Calculated properties

Within DFT (PBEsol), Cs2AgBr (P4/mmm) is found to have an elastic modulus C13 of 7.51 GPa, an elastic modulus C33 of 23.91 GPa, an elastic modulus C44 of 8.56 GPa, a Poisson's ratio (Voigt–Reuss–Hill average) of 0.234, a longitudinal sound speed in the polycrystalline material of 2.212 km/s and a polycrystalline shear wave velocity of 1.303 km/s.
Within DFT (PBEsol), Cd6ZnTe7 (R3m) is found to have an elastic modulus C13 of 28.63 GPa, an elastic modulus C33 of 71.61 GPa, an elastic modulus C44 of 13.02 GPa, a Poisson's ratio (Voigt–Reuss–Hill average) of 0.342, a longitudinal sound speed in the polycrystalline material of 3.264 km/s and a polycrystalline shear wave velocity of 1.601 km/s.
Within DFT (PBEsol), Ti2MoAl (P4/mmm) is found to have an elastic modulus C13 of 99.88 GPa, an elastic modulus C33 of 212.1 GPa, an elastic modulus C44 of 55.25 GPa, a Poisson's ratio (Voigt–Reuss–Hill average) of 0.312, a longitudinal sound speed in the polycrystalline material of 6.292 km/s and a polycrystalline shear wave velocity of 3.287 km/s.
In6AlP7 (R3m) was studied in DFT (PBEsol), where its elastic modulus C13 equals 39.37 GPa, its elastic modulus C33 equals 130.2 GPa, its elastic modulus C44 equals 29.49 GPa, its Poisson's ratio (Voigt–Reuss–Hill average) equals 0.291 and its empirical Vickers hardness estimate equals 5.082 GPa.
Within DFT (PBEsol), CsKLa2O4 (P-6m2) is found to have an elastic modulus C13 of 30.90 GPa, an elastic modulus C33 of 104.8 GPa, an elastic modulus C44 of 16.50 GPa, a Poisson's ratio (Voigt–Reuss–Hill average) of 0.306, a longitudinal sound speed in the polycrystalline material of 4.545 km/s and a polycrystalline shear wave velocity of 2.404 km/s.
Within DFT (PBEsol), HfTiMoNi (P4mm) is found to have an elastic modulus C13 of 112.9 GPa, an elastic modulus C33 of 268.3 GPa, an elastic modulus C44 of 49.41 GPa, a Poisson's ratio (Voigt–Reuss–Hill average) of 0.351, a longitudinal sound speed in the polycrystalline material of 4.875 km/s and a polycrystalline shear wave velocity of 2.333 km/s.
MgCdBe2S4 (P3m1) was studied in DFT (r2SCAN), where its elastic modulus C13 equals 46.15 GPa, its elastic modulus C33 equals 175.8 GPa, its elastic modulus C44 equals 16.16 GPa, its Poisson's ratio (Voigt–Reuss–Hill average) equals 0.340, its longitudinal sound speed in the polycrystalline material equals 5.869 km/s and its polycrystalline shear wave velocity equals 2.887 km/s.